DFT results

Crystal & Symmetry & Theory & Sommerfeld coefficient γ [mJ/(mol K²)] \\
\hline
YCoSi & P4/nmm & PBEsol+DMFT & 8.592 \\